According to r2SCAN+rVV10, HfSe5 [#63] has an occupation n_5d per Hf atom of 2.9, an occupation n_4p per Se atom of 4.2 and a DOS-weighted average of E − E_F over occupied Se 4p states of -3.53 eV. At the r2SCAN level, InZnHf4C2 [#187] shows an occupation n_5d per Hf atom of 3.0, a DOS-weighted average of E − E_F over occupied Hf 5d states of -2.60 eV, an occupation n_3d per Zn atom of 9.9, a DOS-weighted average of E − E_F over occupied Zn 3d states of -6.80 eV, an occupation n_5s per In atom of 1.1 and a DOS-weighted average of E − E_F over occupied In 5s states of -5.43 eV. At the r2SCAN level, LaAsS [#62] shows an occupation n_5d per La atom of 1.9, an occupation n_4f per La atom of 0.2, a normalized first moment of the occupied La 4f projected density of states about the VBM of -1.83 eV, an occupation n_4s per As atom of 1.7, a normalized first moment of the occupied As 4s projected density of states about the VBM of -10.27 eV and an occupation n_4p per As atom of 3.4. According to r2SCAN+rVV10, InYBa2Te5 [#36] has an occupation n_5s per Te atom of 1.8, a normalized first moment of the occupied Te 5s projected density of states about the VBM of -10.19 eV, an occupation n_5p per Te atom of 4.9 and a normalized first moment of the occupied Te 5p projected density of states about the VBM of -1.71 eV. At the r2SCAN+rVV10 level, C12H14Cl8N2Sb2 [P-1] shows an occupation n_2p per N atom of 2.7, a normalized first moment of the occupied N 2p projected density of states about the VBM of -6.51 eV, an occupation n_1s per H atom of 0.6, a normalized first moment of the occupied H 1s projected density of states about the VBM of -6.11 eV, an occupation n_5s per Sb atom of 1.9 and a normalized first moment of the occupied Sb 5s projected density of states about the VBM of -7.26 eV. At the r2SCAN+U+rVV10 level, V3SnBr8 [#166] shows an occupation n_5s per Sn atom of 2.0, a normalized first moment of the occupied Sn 5s projected density of states about the VBM of -5.40 eV, an occupation n_5p per Sn atom of 1.5, an occupation n_3d per V atom of 3.6, a normalized first moment of the occupied V 3d projected density of states about the VBM of -1.27 eV and an occupation n_4p per Br atom of 5.4. At the r2SCAN level, NiInGe [F-43m] shows an occupation n_3d per Ni atom of 8.9, a DOS-weighted average of E − E_F over occupied Ni 3d states of -2.02 eV, an occupation n_5s per In atom of 1.1, a DOS-weighted average of E − E_F over occupied In 5s states of -6.00 eV, an occupation n_5p per In atom of 1.9 and a DOS-weighted average of E − E_F over occupied In 5p states of -4.32 eV. At the r2SCAN level, TiS [#109] shows an occupation n_3d per Ti atom of 3.0, a DOS-weighted average of E − E_F over occupied Ti 3d states of -2.66 eV, an occupation n_3p per S atom of 4.6 and a DOS-weighted average of E − E_F over occupied S 3p states of -5.42 eV.